r2SCAN+U gives CsFeO<sub>2</sub> (Fd-3m, cubic) an EFG V<sub>zz</sub> (Cs) of 0.00 ×10²¹ V/m², an EFG V<sub>zz</sub> (Fe) of 0.00 ×10²¹ V/m², an EFG V<sub>zz</sub> (O) of 4.22 ×10²¹ V/m², an oxygen electric field gradient (EFG) asymmetry parameter of 0.00, a magnitude of the O quadrupole coupling constant of 2.61 MHz and a highest zero-field quadrupole resonance frequency of the O nuclei of 0.784 MHz.
r²SCAN predicts that Pr4O4(AsO4)Br (P42/m) has an energy spacing of the two uppermost valence bands of 0.00 eV.
r2SCAN with HSE06 band edges gives a vacant oxygen site in BaWTeO<sub>5</sub>F<sub>2</sub> (P2<sub>1</sub>/c, monoclinic) (4e site at (0.29, 0.51, 0.41), most favorable growth conditions for the defect) (remark: further charges may be stable) a ΔE<sub>f</sub>(q = +2) with the Fermi energy at the VBM of -3.53 eV, a ΔE<sub>f</sub>(q = +1) with the Fermi energy at the VBM of -0.62 eV and a ΔE<sub>f</sub>(q = 0) with the Fermi energy at the VBM of 1.59 eV.
r²SCAN predicts that Pb2Hg2SeTe3 (R-3m) has a cell length a of 4.405 Å, a c lattice constant of 43.09 Å, a density of 8.788 g/cc and an average nearest-neighbor distance of 3.083 Å.
r²SCAN predicts that Hf<sub>3</sub>CoCu<sub>2</sub>Al<sub>3</sub> (P-62m, hexagonal) has a calculated band gap with SOC of 0.00 eV.
GGA-PBEsol predicts that Co2Fe3 (C2/m) has a density of 8.632 g/cc, an average nearest-neighbor distance of 2.417 Å, a cell length a of 11.54 Å, a cell parameter along the b axis of 3.946 Å, a c lattice constant of 2.437 Å and a ∠(a, c) of the conventional cell of 98.19 deg.
SevenNet-l3i5 (machine-learned potential) predicts that SrMn<sub>2</sub>C<sub>2</sub> (I4/mmm, tetragonal) (remark: without LO-TO splitting) has a highest Γ-point phonon frequency of 529 cm^-1.
r²SCAN predicts that Pd<sub>8</sub>GaSn<sub>2</sub> (Immm, orthorhombic) has an average Pd Bader charge of -0.29 e, an average Ga Bader charge of 0.66 e and an average Sn Bader charge of 0.83 e.
r2SCAN+U predicts that SrAcCoO<sub>4</sub> (Ama2, orthorhombic) has a magnitude of the Co quadrupole coupling constant of 110 MHz, a highest zero-field quadrupole resonance frequency of the Co nuclei of 23.0 MHz, an EFG V<sub>zz</sub> (Ac) of -13.4 ×10²¹ V/m² and an actinium electric field gradient (EFG) asymmetry parameter of 0.15.
HSE06 with spin–orbit coupling predicts that Nb<sub>3</sub>TeCl<sub>7</sub> (P-3m1, trigonal) (remark: The electrons are so heavy that they may hop rather than move in bands, which the calculation assumes) has an undoped Seebeck coefficient at 900 K of -322 μV/K.
r2SCAN+rVV10 predicts that Sn<sub>2</sub>CdS<sub>3</sub> (I4/mmm, tetragonal) (remark: without LO-TO splitting) has a highest Γ-point phonon frequency of 262 cm^-1.
GGA-PBEsol predicts that ZnIn<sub>4</sub>As<sub>4</sub>S (R3m, rhombohedral) has a volume of 26.6 Å3/atom.
GGA-PBEsol gives Pt7Pd (Fm-3m) a softest optical mode frequency at q = 0 (negative if unstable) of 95.44 cm^-1, an EPC constant λ of 0.464 and an electron mean free path at 300 K of 5.782 nm.
r²SCAN gives TiVMoRh (F-43m, cubic) a d<sub>NN</sub>(Ti–Mo) of 2.65 Å, a d<sub>NN</sub>(Ti–Rh) of 2.65 Å and a d<sub>NN</sub>(V–Mo) of 2.65 Å.
GGA-PBEsol predicts that MgGa2SiO6 (R3) has a calculated E<sub>g</sub>^dir of 3.770 eV.
r²SCAN predicts that Y<sub>5</sub>RhPt<sub>2</sub> (Pbam, orthorhombic) has a real part of the dielectric function at 633 nm of -4.0 and an imaginary dielectric function ε<sub>2</sub>(633 nm) of 16.
GGA-PBEsol predicts that an aluminum-for-lead substitution (site 2 of 2) in Pb<sub>3</sub>Sn<sub>2</sub>HgSe<sub>6</sub> (P-1, triclinic) (1-in-9 replacement) has a density of electronic states g(E) within roughly 0.4 eV on either side of the Fermi level of 0.180 states/eV per atom.
PET-OMAD-S (machine-learned potential) gives Ru<sub>2</sub>PtPdNi<sub>4</sub> (Pmm2, orthorhombic) (-1% biaxial strain parallel to (010)) a volume of 12.2 Å3/atom.
HISS predicts that the HfTi<sub>3</sub>C<sub>2</sub>N<sub>2</sub>(110) surface (P4mm, tetragonal) (film thickness 10.9 Å) (remark: doubtful: it includes the strain energy of another functional's geometry) has a surface energy γ of 1.43 J/m2.
r²SCAN gives Pd<sub>2</sub>AgBi<sub>2</sub> (Immm, orthorhombic) a formation enthalpy of -0.12 eV per atom.
HSE06+BSE gives NaCaLaF<sub>6</sub> (P3, trigonal) ((0001)-plane biaxial strain: -3%, cell clamped out of plane) (remark: doubtful) a lowest direct exciton binding energy of 2.456 eV, a first bright exciton energy E<sub>X</sub> of 7.558 eV and a 589 nm refractive index with excitonic contributions included of 1.568.
r²SCAN predicts that a Cr<sub>3</sub>Si contact to CdSe(000-1) has an interface energy E<sub>int</sub> of 1.67 J/m2.
r²SCAN predicts that HfTi3 (Pmmn) has a volume of 18.6 Å3/atom.
r²SCAN predicts that Sc<sub>3</sub>HfTiN<sub>5</sub> (R3m, rhombohedral) has a smallest principal plasma frequency ħω_p of 3.44 eV, an ω<sub>p</sub>,mid/ω<sub>p</sub>,max (principal values) of 1, a solar absorptance of a flat surface of 44 %, a visible light transmittance of a film 200 nm thick of 6 %, a Q<sub>LSP</sub> (−ε′/ε″) at 555 nm of 0.00 and an optical reflectance for 555 nm light of 7 %.